formula & space group & case & theory & upper bound over lower bound of the lowest forbidden phonon frequency range (DFT-r2SCAN, 1 if there is none) & E_ZPE (r2SCAN) [meV atom⁻¹] & DFT (r2SCAN) vibrational entropy at T = 298 K [J/(mol K)] & frequency ω of the lowest phonon branch at q = X with the r2SCAN functional (imaginary values reported as negative) [cm-1] \\
\hline
CaNiN & #131 & at: X & r²SCAN, harmonic & 1.75 & 59.7 & 66.0 & 108 \\